We ran PET-OMat-S (machine-learned potential) on Ti3WNi2 [P4/mmm, no. 123] and found that its Voigt–Reuss–Hill shear modulus is 50.93 GPa, its aggregate Young's modulus Y (VRH) is 137.9 GPa, its elastic modulus C11 is 219.6 GPa, its elastic modulus C12 is 162.3 GPa, its elastic modulus C13 is 107.2 GPa and its elastic modulus C33 is 227.8 GPa. When MgCd5Hg2Se8 [Cm, no. 8] is calculated with PET-OMAD-S (machine-learned potential), the Voigt–Reuss–Hill shear modulus is 13.73 GPa, the aggregate Young's modulus Y (VRH) is 37.71 GPa, the frequency of the highest optical mode at Γ in the computed cell is 274.8 1/cm, the mixing energy relative to Cd3HgSe4 and Mg3HgSe4 in the R3m structure is 0.601 meV/atom, the Voigt-Reuss-Hill Poisson ratio ν_VRH is 0.374 and the aggregate compressional wave velocity V_P is 3.372 km s⁻¹. When SrCaAgBi [F-43m, no. 216] is calculated with PBEsol, the Voigt–Reuss–Hill shear modulus is 22.98 GPa, the aggregate Young's modulus Y (VRH) is 57.56 GPa, the elastic modulus C11 is 72.73 GPa, the elastic modulus C12 is 21.76 GPa, the elastic modulus C44 is 21.45 GPa and the Voigt-Reuss-Hill Poisson ratio ν_VRH is 0.252. When Ga4AlSb5 [I-4, no. 82] is calculated with PET-OMAD-S (machine-learned potential), the Voigt–Reuss–Hill shear modulus is 27.00 GPa, the aggregate Young's modulus Y (VRH) is 68.33 GPa, the elastic modulus C11 is 78.64 GPa, the elastic modulus C12 is 30.22 GPa, the elastic modulus C13 is 36.73 GPa and the elastic modulus C33 is 72.48 GPa. When SnSi7Ge8 [P3m1, no. 156] is calculated with PBEsol, the Voigt–Reuss–Hill shear modulus is 50.23 GPa, the aggregate Young's modulus Y (VRH) is 123.6 GPa, the elastic modulus C11 is 149.6 GPa, the elastic modulus C12 is 46.99 GPa and the elastic modulus C13 is 29.24 GPa. We ran PBEsol on LiTlSSe [I212121, no. 24] and found that its Voigt–Reuss–Hill shear modulus is 13.03 GPa, its aggregate Young's modulus Y (VRH) is 34.57 GPa and its Voigt-Reuss-Hill Poisson ratio ν_VRH is 0.327. When Y4TiAl5 [P4/mmm, no. 123] is calculated with PET-OMat-S (machine-learned potential), the Voigt–Reuss–Hill shear modulus is 32.11 GPa, the aggregate Young's modulus Y (VRH) is 83.42 GPa, the elastic modulus C11 is 83.28 GPa, the elastic modulus C12 is 68.87 GPa, the elastic modulus C13 is 58.10 GPa and the elastic modulus C33 is 85.82 GPa. When MgCdZn2S4 [Cm] is calculated with MACE-MPA-0 (machine-learned potential), the Voigt–Reuss–Hill shear modulus is 23.42 GPa, the aggregate Young's modulus Y (VRH) is 62.33 GPa, the frequency of the highest optical mode at Γ in the computed cell is 321.2 1/cm, the mixing energy relative to CdZnS2 and MgZnS2 in the Cm structure is 1.722 meV/atom, the Voigt-Reuss-Hill Poisson ratio ν_VRH is 0.330 and the aggregate compressional wave velocity V_P is 5.011 km s⁻¹. When Cs2YScSe4 [P-3m1] (on the lattice of Cs2YScS4) is calculated with SevenNet-l3i5 (machine-learned potential), the Voigt–Reuss–Hill shear modulus is 23.30 GPa, the aggregate Young's modulus Y (VRH) is 62.06 GPa, the elastic modulus C11 is 80.10 GPa, the elastic modulus C12 is 46.16 GPa, the elastic modulus C13 is 50.12 GPa and the elastic modulus C33 is 107.7 GPa. We ran PBEsol on In2PbI3Cl3 [P1] and found that its Voigt–Reuss–Hill shear modulus is 3.53 GPa, its aggregate Young's modulus Y (VRH) is 9.42 GPa, its frequency of the highest optical mode at Γ in the computed cell is 240.6 1/cm, its mixing energy relative to In2PbI6 and In2PbCl6 in the R3 structure is 21.09 meV/atom, its Voigt-Reuss-Hill Poisson ratio ν_VRH is 0.335 and its aggregate compressional wave velocity V_P is 1.698 km s⁻¹. When ScNbMoGa [P4mm, no. 99] is calculated with PET-OMat-S (machine-learned potential), the Voigt–Reuss–Hill shear modulus is 53.49 GPa, the aggregate Young's modulus Y (VRH) is 139.4 GPa, the elastic modulus C11 is 202.4 GPa, the elastic modulus C12 is 103.3 GPa, the elastic modulus C13 is 76.89 GPa and the elastic modulus C33 is 157.5 GPa. We ran PBEsol on NaAlSiO4 [I-4, no. 82] and found that its Voigt–Reuss–Hill shear modulus is 33.56 GPa, its aggregate Young's modulus Y (VRH) is 84.19 GPa, its elastic modulus C11 is 107.3 GPa, its elastic modulus C12 is 21.56 GPa and its elastic modulus C13 is 42.59 GPa. As measured, NaAlSiO4 (nepheline, P63) has a shear modulus of 31.2 GPa (natural mineral, Vishnevya Mts) and a Young's modulus of 77.4 GPa (natural mineral, Vishnevya Mts). When SiSn [I-4, no. 82] is calculated with PET-OMAD-S (machine-learned potential), the Voigt–Reuss–Hill shear modulus is 27.32 GPa, the aggregate Young's modulus Y (VRH) is 70.88 GPa, the elastic modulus C11 is 88.05 GPa, the elastic modulus C12 is 40.22 GPa, the elastic modulus C13 is 45.84 GPa and the elastic modulus C33 is 84.71 GPa. We ran r²SCAN+D3(BJ) on Pt2Br5ClI2 [Cm, no. 8] and found that its Voigt–Reuss–Hill shear modulus is 12.84 GPa, its aggregate Young's modulus Y (VRH) is 33.01 GPa, its frequency of the highest optical mode at Γ in the computed cell is 264.1 1/cm, its mixing energy relative to PtCl3I and PtBr3I in the C2/m structure is 7.543 meV/atom and its Voigt-Reuss-Hill Poisson ratio ν_VRH is 0.285. We ran PET-OMat-S (machine-learned potential) on Hf3Ti3Fe4Ni2 [I4/mmm, no. 139] and found that its Voigt–Reuss–Hill shear modulus is 40.33 GPa, its aggregate Young's modulus Y (VRH) is 111.4 GPa, its frequency of the highest optical mode at Γ in the computed cell is 248.5 1/cm, its mixing energy relative to Hf3Fe2Ni and Ti3Fe2Ni in the P4/mmm structure is 24.12 meV/atom, its Voigt-Reuss-Hill Poisson ratio ν_VRH is 0.381 and its aggregate compressional wave velocity V_P is 4.635 km s⁻¹. We ran PET-MAD-S 1.6 (machine-learned potential) on Pd3Cu [P63/mmc, no. 194] and found that its Voigt–Reuss–Hill shear modulus is 43.70 GPa, its aggregate Young's modulus Y (VRH) is 120.8 GPa, its elastic modulus C11 is 241.5 GPa, its elastic modulus C12 is 149.6 GPa, its elastic modulus C13 is 119.5 GPa and its elastic modulus C33 is 271.6 GPa. We ran r2SCAN on TiO2(B) and found that its Voigt–Reuss–Hill shear modulus is 68.02 GPa, its aggregate Young's modulus Y (VRH) is 183.3 GPa, its Voigt-Reuss-Hill Poisson ratio ν_VRH is 0.347, its aggregate compressional wave velocity V_P is 8.865 km s⁻¹ and its isotropic aggregate V_S is 4.288 km s⁻¹. When TiO2 (phase not stated) is measured, the longitudinal speed of sound is 9.26 km/s (298 K). When TiO2 (rutile, P42/mnm) is measured, the shear modulus is 108.1 GPa (isotropic polycrystalline average), the Young's modulus is 290 GPa, the Poisson's ratio is 0.27 (isotropic average) and the transverse speed of sound is 5.137 km/s (single crystal, 298 K, Hill average from single-crystal constants, ultrasonic pulse). When Sr3SnSe4 [Cmmm, no. 65] is calculated with PET-OMAD-S (machine-learned potential), the Voigt–Reuss–Hill shear modulus is 26.79 GPa, the aggregate Young's modulus Y (VRH) is 67.35 GPa, the Voigt-Reuss-Hill Poisson ratio ν_VRH is 0.257, the aggregate compressional wave velocity V_P is 4.057 km s⁻¹, the isotropic aggregate V_S is 2.320 km s⁻¹ and the Debye temperature from elastic constants is 249.5 K. When CaV2Se4 [C2/m, no. 12] is calculated with PET-OMat-S (machine-learned potential), the Voigt–Reuss–Hill shear modulus is 30.36 GPa, the aggregate Young's modulus Y (VRH) is 76.54 GPa, the Voigt-Reuss-Hill Poisson ratio ν_VRH is 0.261, the aggregate compressional wave velocity V_P is 4.463 km s⁻¹, the isotropic aggregate V_S is 2.540 km s⁻¹ and the Debye temperature from elastic constants is 295.2 K. When InPO4 [I-4] is calculated with r2SCAN, the Voigt–Reuss–Hill shear modulus is 7.53 GPa, the aggregate Young's modulus Y (VRH) is 19.73 GPa, the elastic modulus C11 is 34.68 GPa, the elastic modulus C12 is 0.79 GPa and the elastic modulus C13 is 15.32 GPa. We ran PBEsol on BaMg2P2O8 [P-3, no. 147] and found that its Voigt–Reuss–Hill shear modulus is 24.63 GPa, its aggregate Young's modulus Y (VRH) is 66.47 GPa, its elastic modulus C11 is 113.1 GPa, its elastic modulus C12 is 57.66 GPa and its elastic modulus C13 is 54.49 GPa. When ZnSc3Ru2 [P4/mmm, no. 123] is calculated with PET-OMat-S (machine-learned potential), the Voigt–Reuss–Hill shear modulus is 45.90 GPa, the aggregate Young's modulus Y (VRH) is 119.7 GPa, the elastic modulus C11 is 187.8 GPa, the elastic modulus C12 is 73.45 GPa, the elastic modulus C13 is 63.98 GPa and the elastic modulus C33 is 147.1 GPa. When BaMgTiSe4 [P4/nbm, no. 125] is calculated with SevenNet-0 (machine-learned potential), the Voigt–Reuss–Hill shear modulus is 8.95 GPa, the aggregate Young's modulus Y (VRH) is 23.38 GPa, the elastic modulus C11 is 31.74 GPa, the elastic modulus C12 is 12.12 GPa, the elastic modulus C13 is 11.14 GPa and the elastic modulus C33 is 51.74 GPa. When CdSiF6 [Fm-3m, no. 225] is calculated with SevenNet-0 (machine-learned potential), the Voigt–Reuss–Hill shear modulus is 22.04 GPa, the aggregate Young's modulus Y (VRH) is 60.55 GPa, the elastic modulus C11 is 156.9 GPa, the elastic modulus C12 is 41.30 GPa, the elastic modulus C44 is 10.00 GPa and the Voigt-Reuss-Hill Poisson ratio ν_VRH is 0.374. We ran MACE-MPA-0 (machine-learned potential) on Ga5In2P4Sb3 [R3m, no. 160] and found that its Voigt–Reuss–Hill shear modulus is 21.22 GPa, its aggregate Young's modulus Y (VRH) is 55.99 GPa, its elastic modulus C11 is 80.31 GPa, its elastic modulus C12 is 32.28 GPa, its elastic modulus C13 is 36.13 GPa and its elastic modulus C33 is 98.00 GPa. We ran PET-OMat-S (machine-learned potential) on La3YAu4Si4 [C2/m] and found that its Voigt–Reuss–Hill shear modulus is 38.86 GPa, its aggregate Young's modulus Y (VRH) is 101.4 GPa, its Voigt-Reuss-Hill Poisson ratio ν_VRH is 0.305, its aggregate compressional wave velocity V_P is 4.029 km s⁻¹, its isotropic aggregate V_S is 2.135 km s⁻¹ and its Debye temperature from elastic constants is 250.5 K. We ran PET-MAD-S 1.6 (machine-learned potential) on Mg2Zn4SSe5 [Cm] and found that its Voigt–Reuss–Hill shear modulus is 25.81 GPa, its aggregate Young's modulus Y (VRH) is 67.42 GPa, its Voigt-Reuss-Hill Poisson ratio ν_VRH is 0.306, its aggregate compressional wave velocity V_P is 4.595 km s⁻¹, its isotropic aggregate V_S is 2.428 km s⁻¹ and its Debye temperature from elastic constants is 282.9 K. We ran MACE-MPA-0 (machine-learned potential) on Sc2NiZn [P4/mmm, no. 123] and found that its Voigt–Reuss–Hill shear modulus is 44.55 GPa, its aggregate Young's modulus Y (VRH) is 112.9 GPa, its elastic modulus C11 is 131.4 GPa, its elastic modulus C12 is 55.30 GPa, its elastic modulus C13 is 55.40 GPa and its elastic modulus C33 is 132.8 GPa. We ran LDA on RbSnBi [P63mc] and found that its Voigt–Reuss–Hill shear modulus is 12.53 GPa, its aggregate Young's modulus Y (VRH) is 31.89 GPa, its elastic modulus C11 is 44.05 GPa, its elastic modulus C12 is 19.93 GPa, its elastic modulus C13 is 13.94 GPa and its elastic modulus C33 is 31.15 GPa. When AgInTe2 [I-42d, no. 122] is calculated with PET-OMAD-S (machine-learned potential), the Voigt–Reuss–Hill shear modulus is 16.17 GPa, the aggregate Young's modulus Y (VRH) is 42.75 GPa, the elastic modulus C11 is 53.11 GPa, the elastic modulus C12 is 33.37 GPa, the elastic modulus C13 is 33.27 GPa and the elastic modulus C33 is 53.77 GPa. When Sr3Ca3Pt3Ag2Au [C2, no. 5] is calculated with SevenNet-0 (machine-learned potential), the Voigt–Reuss–Hill shear modulus is 17.01 GPa, the aggregate Young's modulus Y (VRH) is 45.55 GPa, the frequency of the highest optical mode at Γ in the computed cell is 163.6 1/cm, the mixing energy relative to SrCaPtAu and SrCaPtAg in the Amm2 structure is -1.437 meV/atom, the Voigt-Reuss-Hill Poisson ratio ν_VRH is 0.339 and the aggregate compressional wave velocity V_P is 3.128 km s⁻¹. When Hf2AlC [R-3m, no. 166] is calculated with PET-OMat-S (machine-learned potential), the Voigt–Reuss–Hill shear modulus is 85.72 GPa, the aggregate Young's modulus Y (VRH) is 211.4 GPa, the elastic modulus C11 is 279.6 GPa, the elastic modulus C12 is 59.95 GPa, the elastic modulus C13 is 65.66 GPa and the elastic modulus C33 is 247.9 GPa.